ordered Ba₀.₂Sr₀.₄Ca₀.₄O in C2/m
functional: SCAN+rVV10
remark: doubtful: it includes the strain energy of another functional's geometry
ΔH_mix relative to BaSr₄O₅ (C2/m) and BaCa₄O₅ (C2/m): 14.96 meV atom⁻¹